Crystal & Space group & Method & Magnetic anisotropy energy density [MJ/m³] & MCA energy [meV per magnetic atom] \\
\hline
C8H24MnN2Se10Sn4 & I-4 & r2SCAN + SOC & -0.028 & -0.13 \\